Computed values

formula & symmetry & method & result \\
\hline
P63/mmc K3Bi(0001) on R-3c Al2O3(01-12) & - & r2SCAN+rVV10 & work of separation (WoS) 0.42 J/m^2; minimum distance across the interface d_min 2.61 Å; interface dipole Δ -1.52 eV \\
CsBiHgCl6 & P312 & r2SCAN+rVV10 & computed bandgap energy 3.38 eV \\
Au₄Eu₂GaIn₂Zn & #21 & PBEsol & formation energy from the elements -0.55 eV atom⁻¹ \\
MgNTi₃ & #221 & r2SCAN & G 86 GPa; modulus of elasticity 216 GPa \\